DFT results

Calculations on AuTe2S (P-1, #2) with r2SCAN+rVV10 yield a second-order elastic constant C44 of 6.7 GPa, a second-order elastic constant C55 of 19.8 GPa, a second-order elastic constant C66 of 8.2 GPa, a second-order elastic constant C14 of -0.3 GPa, a second-order elastic constant C15 of -1.5 GPa and a second-order elastic constant C16 of -0.8 GPa.
With r2SCAN, we obtain for LiIn(SeO4)2 (C2/m, #12) an electron density-of-states effective mass of 0.52 m_0, a conduction band effective density of states N_c at room temperature of 9.5e+18 per cm³, an energy difference between the first and second conduction bands of 1.80 eV, a hole effective mass of 3.0 m_0, a hole DOS mass m_dh of 4.3 m_0 and an effective density of states at the valence band edge at room temperature of 2.3e+20 per cm³.
With r2SCAN+rVV10, we obtain for Ba2GaSb2 (C2/m) a mean interband ε″ (800–2500 nm) of 6.3.
Calculations on Cs2KRhCl6 (Fm-3m, #225) with PBEsol yield a C44 of 6.04 GPa, a Hill-averaged Poisson ratio of 0.294, an isotropic aggregate V_P of 3.140 km s⁻¹, an aggregate shear-wave velocity V_S of 1.695 km s⁻¹ and a Θ_D (elastic) of 183.1 K.
Calculations on ScMgPd (I4mm) with r2SCAN yield a bare Drude plasma energy of 3.71 eV, a smallest eigenvalue of the unscreened plasma frequency tensor of 2.23 eV, a lowest plasmon frequency of 12.32 eV, a plasmonic quality factor −ε_1/ε_2 at 633 nm of 0.31, a total solar absorptance of an opaque surface of 43 % and a VLT (10 nm film) of 35 %.
With r2SCAN, we obtain for K2ScPaS4 (P2/m, #10) a magnetization M of 0.00 μ_B/atom.
Calculations on Cs6AuCl5 (C2/m, #12) with r2SCAN with spin–orbit coupling yield a spin-orbit-induced spin splitting in the valence band of 0.00 meV, a VB spin-splitting coefficient α of 0.00 eV Å, a spin-orbit-induced spin splitting in the conduction band of 0.00 meV and a k-linear conduction-band spin-splitting coefficient of 0.00 eV Å.
Calculations on a Li-for-Hg substitution in Mg2HgCdSe4 (I-42m, #121) (Δμ at the growth limit of lowest defect ΔH_f) with r2SCAN+rVV10 with HSE06 band edges (remark: further charges may be stable) yield a defect formation energy E^f for a mid-gap Fermi level of 0.36 eV.
Calculations on briartite (Cu2FeGeS4) with r2SCAN yield an average vibrational frequency of the copper atoms of 122 1/cm, an average vibrational frequency of the iron atoms of 175 1/cm, an average vibrational frequency of the germanium atoms of 198 1/cm and an average vibrational frequency of the sulfur atoms of 274 1/cm.
With r2SCAN, we obtain for Hf4VN4 (I4/m, #87) an average spin moment per V atom including induced moments of 1.22 Bohr magnetons.
With r2SCAN, we obtain for the (10-110) surface of Ti5CN4 (R-3m) (ending in Ti5CN4 over Ti5CN4) a shift of the outer N atoms toward the vacuum, relative to the slab midplane of 0.03 Å, a shift of the outer Ti atoms toward the vacuum, relative to the slab midplane of -0.11 Å and a shift of the outer C atoms toward the vacuum, relative to the slab midplane of 0.08 Å.
With HSE06, we obtain for ZnLaYAl (F-43m, #216) a softest optical mode frequency at q = 0 (negative if unstable) of 110.8 1/cm.
With r2SCAN+D3(BJ)-ATM, we obtain for Bi2VSbO8 (I-4, #82) (pressure: 5 GPa) a theoretical E_g^dir of 2.585 eV.
Calculations on Bi4Cu4S9 (Pnma, #62) with r2SCAN yield a CBM effective mass of 0.73 m_0.
With r2SCAN, we obtain for the 119Sn Mössbauer spectrum of LuCuSn (P63mc) a δ_IS (Sn, rel. to CaSnO3 or SnO2) of 1.60 mm/s, a quadrupole splitting ΔE_Q of Sn of -0.54 mm/s, an electric field gradient V_zz at Sn of 6.54 ×10²¹ V/m² and an asymmetry parameter of the electric field gradient at Sn of 0.00.
Calculations on GdYO2Te (I4mm) with r2SCAN yield a B_0 of 84 GPa.